First-principles data

Eu2 Ga3 Ir1 (space group No. 194), Eu-151 Moessbauer spectrometry by r2SCAN → Eu isomer shift δ (vs. EuF<sub>3</sub>) -6.4 mm/s, eQV_zz(Eu) 14.48 mm/s, europium electric field gradient (V<sub>zz</sub>) 11.5 ×10²¹ V/m², EFG asymmetry parameter η at the Eu site 0.05
Eu1 Ni2 P4 (space group No. 70), Eu-151 Moessbauer spectrometry by r2SCAN → Eu isomer shift δ (vs. EuF<sub>3</sub>) -10.4 mm/s, eQV_zz(Eu) 8.21 mm/s, europium electric field gradient (V<sub>zz</sub>) 6.53 ×10²¹ V/m², EFG asymmetry parameter η at the Eu site 0.77